DFT results

With MACE-MPA-0 (machine-learned potential), we obtain for SrYIr4C4 in F222 a volume of the conventional unit cell of 569.0 Å³, a number of atoms in the cell of 40 and a volume per atom of 14.23 Å³.
With BLYP, we obtain for chalcopyrite copper gallium selenide a conventional cell volume (Z = 4) of 386.7 Å³.